Simulation summary

Calculations on Ba₂LuFeO₆ [No. 225] with AM05 (remark: not the ground state) yield a cell volume of 528.9 Å³ and a number of atoms in the cell of 40.
Calculations on KLiS₂ [No. 156] with GGA-PBEsol yield a cell volume of 188.3 Å³ and a number of formula units Z of 2.